DFT results

Li(Sr) in Sr7GeN6 [Pbcn] (8d site (0.04, 0.24, 0.52)) was studied in r²SCAN with HSE06 band edges (remark: further charges may be stable), where its ZPL of the conduction-band-to-defect transition (initial charge state 0) equals 1.67 eV, its Franck-Condon shift d_FC for capture of an electron by a center of charge 0 equals 0.41 eV, its mean energy of the phonons coupled to electron capture by a center of charge 0 equals 44 meV, its lower-bound estimate of the Huang–Rhys parameter S for electron trapping in charge state 0 equals 9.3, its classical barrier for nonradiative electron capture in the 0 charge state equals 0.99 eV and its emission maximum assuming radiative electron capture by a center of charge 0 equals 1.27 eV.
Within r²SCAN+rVV10 with HSE06 band edges, Li(Cd) in ordered Mg0.5Cd0.5Te [P-4m2] (remark: further charges may be stable) is found to have a ZPL of the conduction-band-to-defect transition (initial charge state 0) of 2.01 eV, a Franck-Condon shift d_FC for capture of an electron by a center of charge 0 of 0.50 eV, a mean energy of the phonons coupled to electron capture by a center of charge 0 of 21 meV, a lower-bound estimate of the Huang–Rhys parameter S for electron trapping in charge state 0 of 23.6, a classical barrier for nonradiative electron capture in the 0 charge state of 1.14 eV and an emission maximum assuming radiative electron capture by a center of charge 0 of 1.51 eV.
Within r²SCAN+rVV10 with HSE06 band edges, Se(Zn) in ordered Hg0.5Zn0.5Se [I-42d] (remark: further charges may be stable) is found to have a ZPL of the conduction-band-to-defect transition (initial charge state +1) of 0.58 eV, a Franck-Condon shift d_FC for capture of an electron by a center of charge +1 of 0.43 eV, a mean energy of the phonons coupled to electron capture by a center of charge +1 of 18 meV, a lower-bound estimate of the Huang–Rhys parameter S for electron trapping in charge state +1 of 24.0 and a classical barrier for nonradiative electron capture in the +1 charge state of 0.01 eV.
Within r²SCAN+rVV10 with HSE06 band edges, V(Se) in ScAgBaSe3 [P2_1/m] (site multiplicity 2, Wyckoff letter e, coordinates 0.73 0.25 0.95) (remark: further charges may be stable) is found to have a ZPL of the conduction-band-to-defect transition (initial charge state +2) of 1.04 eV, a Franck-Condon shift d_FC for capture of an electron by a center of charge +2 of 0.50 eV, a mean energy of the phonons coupled to electron capture by a center of charge +2 of 14 meV, a lower-bound estimate of the Huang–Rhys parameter S for electron trapping in charge state +2 of 36.8, a classical barrier for nonradiative electron capture in the +2 charge state of 0.14 eV and an emission maximum assuming radiative electron capture by a center of charge +2 of 0.54 eV.
Within r²SCAN with HSE06 band edges, N(S) in UBa2Na2O2S4 [P-1] (crystallographic site 2i, (x, y, z) = (0.1, 0.2, 0.62)) is found to have a ZPL of the conduction-band-to-defect transition (initial charge state 0) of 1.70 eV, a Franck-Condon shift d_FC for capture of an electron by a center of charge 0 of 0.59 eV, a mean energy of the phonons coupled to electron capture by a center of charge 0 of 41 meV and an emission maximum assuming radiative electron capture by a center of charge 0 of 1.11 eV.
Within r²SCAN with HSE06 band edges, Si(i) in gamma-Si3N4 is found to have an E_ZPL (hole capture, initial charge +3) of 2.47 eV and a lattice reorganization energy λ (h⁺ capture, initial q = +3) of 1.90 eV.
Within HSE, N(O) in ordered Hf0.25Zr0.75O2 [P1] (Wyckoff position 1a (0.34, 0.36, 0.4)) (remark: further charges may be stable) is found to have a ZPL of the conduction-band-to-defect transition (initial charge state 0) of 3.39 eV, a Franck-Condon shift d_FC for capture of an electron by a center of charge 0 of 1.20 eV, a mean energy of the phonons coupled to electron capture by a center of charge 0 of 55 meV, a lower-bound estimate of the Huang–Rhys parameter S for electron trapping in charge state 0 of 21.7, a classical barrier for nonradiative electron capture in the 0 charge state of 1.00 eV and an emission maximum assuming radiative electron capture by a center of charge 0 of 2.19 eV.
Within r²SCAN+rVV10 with HSE06 band edges, V(Se) in ordered CdSe0.5S0.5 [P-4m2] (remark: further charges may be stable) is found to have a ZPL of the conduction-band-to-defect transition (initial charge state +1) of 1.29 eV, a Franck-Condon shift d_FC for capture of an electron by a center of charge +1 of 0.97 eV, a mean energy of the phonons coupled to electron capture by a center of charge +1 of 10 meV, a lower-bound estimate of the Huang–Rhys parameter S for electron trapping in charge state +1 of 92.4 and a classical barrier for nonradiative electron capture in the +1 charge state of 0.03 eV.
Within r²SCAN with HSE06 band edges, Sc(Y) in ScY3O6 [Ia-3] is found to have a ZPL of the conduction-band-to-defect transition (initial charge state +1) of 4.61 eV, a Franck-Condon shift d_FC for capture of an electron by a center of charge +1 of 1.14 eV, a mean energy of the phonons coupled to electron capture by a center of charge +1 of 53 meV, a lower-bound estimate of the Huang–Rhys parameter S for electron trapping in charge state +1 of 21.3, a classical barrier for nonradiative electron capture in the +1 charge state of 2.64 eV and an emission maximum assuming radiative electron capture by a center of charge +1 of 3.47 eV.
Within r²SCAN with HSE06 band edges, Si(V) in VMgBiO5 [P2_1/c] (remark: further charges may be stable) is found to have a ZPL of the conduction-band-to-defect transition (initial charge state 0) of 3.21 eV, a Franck-Condon shift d_FC for capture of an electron by a center of charge 0 of 1.20 eV, a mean energy of the phonons coupled to electron capture by a center of charge 0 of 63 meV, a lower-bound estimate of the Huang–Rhys parameter S for electron trapping in charge state 0 of 19.1, a classical barrier for nonradiative electron capture in the 0 charge state of 0.85 eV and an emission maximum assuming radiative electron capture by a center of charge 0 of 2.02 eV.
Within r²SCAN with HSE06 band edges, V(Mg) in olivine-type Mg2SiSe4 (4c lattice site at (0.23, 0.25, 0.49) in reduced coordinates) (remark: further charges may be stable) is found to have a ZPL of the conduction-band-to-defect transition (initial charge state -1) of 1.98 eV, a Franck-Condon shift d_FC for capture of an electron by a center of charge -1 of 0.42 eV, a mean energy of the phonons coupled to electron capture by a center of charge -1 of 33 meV, a lower-bound estimate of the Huang–Rhys parameter S for electron trapping in charge state -1 of 12.8, a classical barrier for nonradiative electron capture in the -1 charge state of 1.43 eV and an emission maximum assuming radiative electron capture by a center of charge -1 of 1.56 eV.
Se(Sb) in SbAsSe3 [Pnma] was studied in r²SCAN+rVV10 with HSE06 band edges, where its E_ZPL (hole capture, initial charge 0) equals 0.55 eV, its lattice reorganization energy λ (h⁺ capture, initial q = 0) equals 0.20 eV, its avg. phonon energy (h⁺ capture at q = 0) equals 10 meV, its Huang–Rhys factor (lower bound) for hole capture in the 0 charge state equals 20.2, its classical activation energy for non-radiative capture of a hole by the defect with charge 0 equals 0.14 eV and its free-to-bound emission peak (radiative hole capture, initial q = 0) equals 0.34 eV.
Within r²SCAN with HSE06 band edges, Mg(Ga) in ordered In1.5Ga0.5O3 [Ia-3] (remark: further charges may be stable) is found to have a ZPL of the conduction-band-to-defect transition (initial charge state 0) of 1.95 eV, a Franck-Condon shift d_FC for capture of an electron by a center of charge 0 of 0.71 eV, a mean energy of the phonons coupled to electron capture by a center of charge 0 of 52 meV, a lower-bound estimate of the Huang–Rhys parameter S for electron trapping in charge state 0 of 13.7, a classical barrier for nonradiative electron capture in the 0 charge state of 0.53 eV and an emission maximum assuming radiative electron capture by a center of charge 0 of 1.23 eV.
F(O) in NbLi4KO5 [P-1] (crystallographic site 2i, (x, y, z) = (0.47, 0.16, 0.78)) was studied in r²SCAN with HSE06 band edges (remark: further charges may be stable), where its E_ZPL (hole capture, initial charge 0) equals 4.32 eV, its lattice reorganization energy λ (h⁺ capture, initial q = 0) equals 1.07 eV, its avg. phonon energy (h⁺ capture at q = 0) equals 81 meV, its Huang–Rhys factor (lower bound) for hole capture in the 0 charge state equals 13.2, its classical activation energy for non-radiative capture of a hole by the defect with charge 0 equals 2.47 eV and its free-to-bound emission peak (radiative hole capture, initial q = 0) equals 3.25 eV.
Within DD-RSH-CAM, Fe(B) in hexagonal BN is found to have an E_ZPL (hole capture, initial charge -1) of 4.53 eV, a lattice reorganization energy λ (h⁺ capture, initial q = -1) of 0.53 eV, an avg. phonon energy (h⁺ capture at q = -1) of 124 meV, a Huang–Rhys factor (lower bound) for hole capture in the -1 charge state of 4.3, a classical activation energy for non-radiative capture of a hole by the defect with charge -1 of 7.57 eV and a free-to-bound emission peak (radiative hole capture, initial q = -1) of 4.00 eV.
Within DD-RSH-CAM, Li(Zn) in ordered Mg0.5Zn0.5O [Pmc2_1] (remark: further charges may be stable) is found to have a ZPL of the conduction-band-to-defect transition (initial charge state 0) of 3.28 eV, a Franck-Condon shift d_FC for capture of an electron by a center of charge 0 of 1.44 eV, a mean energy of the phonons coupled to electron capture by a center of charge 0 of 52 meV, a lower-bound estimate of the Huang–Rhys parameter S for electron trapping in charge state 0 of 27.8, a classical barrier for nonradiative electron capture in the 0 charge state of 0.59 eV and an emission maximum assuming radiative electron capture by a center of charge 0 of 1.84 eV.
Within r²SCAN with HSE06 band edges, Mg(Sc) in wolframite-type NbScO4 (remark: further charges may be stable) is found to have a ZPL of the conduction-band-to-defect transition (initial charge state 0) of 4.19 eV, a Franck-Condon shift d_FC for capture of an electron by a center of charge 0 of 1.25 eV, a mean energy of the phonons coupled to electron capture by a center of charge 0 of 58 meV, a lower-bound estimate of the Huang–Rhys parameter S for electron trapping in charge state 0 of 21.7, a classical barrier for nonradiative electron capture in the 0 charge state of 1.73 eV and an emission maximum assuming radiative electron capture by a center of charge 0 of 2.94 eV.
Fe(i) in zinc-blende GaAs was studied in r²SCAN with HSE06 band edges, where its E_ZPL (hole capture, initial charge 0) equals 1.01 eV, its lattice reorganization energy λ (h⁺ capture, initial q = 0) equals 0.17 eV, its avg. phonon energy (h⁺ capture at q = 0) equals 23 meV, its Huang–Rhys factor (lower bound) for hole capture in the 0 charge state equals 7.4, its classical activation energy for non-radiative capture of a hole by the defect with charge 0 equals 1.02 eV and its free-to-bound emission peak (radiative hole capture, initial q = 0) equals 0.84 eV.
Within r²SCAN with HSE06 band edges, Cl on O's site in Ge(SeO3)2 [P21/c] (site 4e at 0.29 0.71 0.59) is found to have a ZPL of the conduction-band-to-defect transition (initial charge state +1) of 3.02 eV, a Franck-Condon shift d_FC for capture of an electron by a center of charge +1 of 1.61 eV, a mean energy of the phonons coupled to electron capture by a center of charge +1 of 49 meV, a lower-bound estimate of the Huang–Rhys parameter S for electron trapping in charge state +1 of 32.9, a classical barrier for nonradiative electron capture in the +1 charge state of 0.31 eV and an emission maximum assuming radiative electron capture by a center of charge +1 of 1.41 eV.
I(Se) in Hg2P2Se6 [C2/c] (8f (0.21, 0.11, 0.16)) was studied in r²SCAN+rVV10 with HSE06 band edges (remark: further charges may be stable), where its E_ZPL (hole capture, initial charge -1) equals 1.23 eV, its lattice reorganization energy λ (h⁺ capture, initial q = -1) equals 0.56 eV, its avg. phonon energy (h⁺ capture at q = -1) equals 15 meV, its Huang–Rhys factor (lower bound) for hole capture in the -1 charge state equals 37.4, its classical activation energy for non-radiative capture of a hole by the defect with charge -1 equals 0.20 eV and its free-to-bound emission peak (radiative hole capture, initial q = -1) equals 0.67 eV.
V(S) in ZnCaOS [P6_3mc] was studied in r²SCAN with HSE06 band edges, where its ZPL of the conduction-band-to-defect transition (initial charge state +2) equals 2.10 eV, its Franck-Condon shift d_FC for capture of an electron by a center of charge +2 equals 0.98 eV, its mean energy of the phonons coupled to electron capture by a center of charge +2 equals 29 meV, its lower-bound estimate of the Huang–Rhys parameter S for electron trapping in charge state +2 equals 33.4, its classical barrier for nonradiative electron capture in the +2 charge state equals 0.32 eV and its emission maximum assuming radiative electron capture by a center of charge +2 equals 1.12 eV.
Zr(Y) in AlYO3 [Pnma] was studied in HSE, where its E_ZPL (hole capture, initial charge 0) equals 5.47 eV, its lattice reorganization energy λ (h⁺ capture, initial q = 0) equals 1.10 eV, its avg. phonon energy (h⁺ capture at q = 0) equals 71 meV, its Huang–Rhys factor (lower bound) for hole capture in the 0 charge state equals 15.6, its classical activation energy for non-radiative capture of a hole by the defect with charge 0 equals 4.34 eV and its free-to-bound emission peak (radiative hole capture, initial q = 0) equals 4.37 eV.
Within r²SCAN with HSE06 band edges, Al(Sn) in K2SnN6H12 [R-3] is found to have a ZPL of the conduction-band-to-defect transition (initial charge state 0) of 1.42 eV, a Franck-Condon shift d_FC for capture of an electron by a center of charge 0 of 1.13 eV, a mean energy of the phonons coupled to electron capture by a center of charge 0 of 62 meV, a lower-bound estimate of the Huang–Rhys parameter S for electron trapping in charge state 0 of 18.2 and a classical barrier for nonradiative electron capture in the 0 charge state of 0.02 eV.
S(P) in BaP8 [P-1] (crystallographic site 2i, (x, y, z) = (0.1, 0.38, 0.67)) was studied in r²SCAN with HSE06 band edges, where its E_ZPL (hole capture, initial charge 0) equals 0.85 eV, its lattice reorganization energy λ (h⁺ capture, initial q = 0) equals 0.56 eV, its avg. phonon energy (h⁺ capture at q = 0) equals 21 meV, its Huang–Rhys factor (lower bound) for hole capture in the 0 charge state equals 26.0 and its classical activation energy for non-radiative capture of a hole by the defect with charge 0 equals 0.04 eV.